First-principles data

Within r²SCAN, CoAs (Pnma) is found to have a C44 of 71.8 GPa, a C55 of 109 GPa and a C66 of 111 GPa. Ba2Zn2As3 (C2/m) was studied in r2SCAN+rVV10, where its C44 equals 41.0 GPa, its C55 equals 36.1 GPa, its C66 equals 27.8 GPa, its C15 equals -7.8 GPa, its C25 equals 2.1 GPa and its C35 equals -1.8 GPa. Y2MgIr2 (Immm) was studied in r²SCAN, where its C44 equals 27.7 GPa, its C55 equals 47.3 GPa and its C66 equals 24.6 GPa. BiInS (Pnma) was studied in r2SCAN+rVV10, where its C11 equals 58.7 GPa, its C12 equals 21.4 GPa, its C13 equals 22.1 GPa, its C22 equals 78.9 GPa, its C23 equals 25.9 GPa and its C33 equals 30.8 GPa. Sc5Mn2C7 (Cmmm) was studied in r²SCAN, where its C44 equals 129 GPa, its C55 equals 47.8 GPa and its C66 equals 73.4 GPa. Within r²SCAN, CaPd2Si2 (I4/mmm) is found to have a C11 of 171 GPa, a C12 of 66.4 GPa, a C13 of 94.1 GPa, a C33 of 188 GPa, a C44 of 56.5 GPa and a C66 of 33.7 GPa. Within r²SCAN, Zr4Ni (P-1) is found to have a C45 of 1.2 GPa, a C46 of -2.8 GPa and a C56 of 0.1 GPa. Y5PdTe4 (I4/m) was studied in r2SCAN+rVV10, where its C11 equals 115 GPa, its C12 equals 37.5 GPa, its C13 equals 21.9 GPa, its C33 equals 151 GPa, its C44 equals 19.7 GPa and its C66 equals 31.2 GPa.